First-principles data

At the spin-polarised G₀W₀@HSE06 level, Y2FeMoO6 (R3) (start: HSE06) shows an onset of empty d states above E_C in HSE06-based G0W0 of 0.00 eV.

According to spin-polarised G₀W₀@HSE06, MgMnO₆Ti₂ (R3) has an onset of empty d states above E_C in HSE06-based G0W0 of 0.00 eV.